Simulation summary

formula, space group, functional, result
columbite nickel(II) niobate, -, vdW-DF-cx, cell volume 395.3 Å³; number of formula units Z 4; volume per atom 10.98 Å³
C1 Pb2, I-4m2, HISS, cell volume 289.2 Å³; number of atoms in the cell 12; volume per atom 24.10 Å³
Ga2NP, P3m1, MACE-MPA-0 (machine-learned potential), cell volume (Z = 1) 64.38 Å³; volume per atom 16.09 Å³
As6 O25 Si5, R3, DFT (r2SCAN), "cell volume (hexagonal axes, Z = 3) 1437 Å³; volume per atom 13.31 Å³"
Cs4 Si1 Te4, P-43n, r2SCAN+rVV10, cell volume (72 atoms) 3420 Å³
scheelite-type YVO4, I41/a, PET-OMat-S (machine-learned potential), cell volume (24 atoms) 292.3 Å³
SrAlSiO4F, C2/c, DFT (PBEsol), cell volume 365.9 Å³; number of formula units Z 4; volume per atom 11.43 Å³
B1 Mg1 Ni4, P6/mmm, DFT (r2SCAN), cell volume 136.3 Å³; number of atoms in the cell 12; volume per atom 11.36 Å³
ditantalum silicide, I4/mcm, DFT (r2SCAN), cell volume 192.1 Å³; number of atoms in the cell 12
TiCuBi, P63/mmc, DFT (PBEsol), cell volume 106.9 Å³; number of formula units Z 2; volume per atom 17.82 Å³
Ba1 H10 Sr4, R-3m, DFT (r2SCAN), cell volume (hexagonal axes) 792.0 Å³; number of formula units Z 3
Hf2MnSi2, C2/m, DFT (r2SCAN), cell volume 322.6 Å³; number of formula units Z 4
Ac1 Lu1 S3, Cmcm, MACE-MPA-0 (machine-learned potential), cell volume 492.8 Å³; number of formula units Z 4
orthorhombic platinum monosilicide, Pnma, r2SCAN+D3, cell volume (8 atoms) 118.8 Å³
Ag2 Pd1, Pnma, DFT (PBEsol), cell volume (Z = 4) 193.0 Å³; volume per atom 16.08 Å³
Br1 F1 Na1, I4/mmm, PET-MAD-S 1.6 (machine-learned potential), cell volume (12 atoms) 231.5 Å³; volume per atom 19.29 Å³
Hg4 O4 Si1, P-1, r2SCAN+rVV10, cell volume (36 atoms) 629.3 Å³
Al4 Nb4 V3 W1, P2/m, N12, cell volume 185.7 Å³; number of formula units Z 1; volume per atom 15.47 Å³
Au1 Mo1 Pd2, R3m, DFT (r2SCAN), "cell volume (hexagonal axes, Z = 3) 188.2 Å³; volume per atom 15.68 Å³"
Ag1 Co1 F3, R-3c, r2SCAN+U, cell volume (hexagonal axes) 376.8 Å³; number of atoms in the cell 30
Ga1 Si5 Ta3, C2, DFT (r2SCAN), cell volume (Z = 2) 264.6 Å³; volume per atom 14.70 Å³
Al1 Ga2 Li3 O6, C2/m, DFT (LDA), cell volume (Z = 2) 199.1 Å³
Hg2TaOF5, Amm2, r2SCAN+D4, cell volume 334.1 Å³; number of atoms in the cell 18
Ba6 S8 Zr1, Fm-3m, hybrid DFT (HSE06), cell volume (60 atoms) 1973 Å³